Computed values

* rock-salt MgS (Fm-3m), +3% shear strain between [110] and [001]: GW (G0W0 from PBE) calculated minimum direct band gap 5.069 eV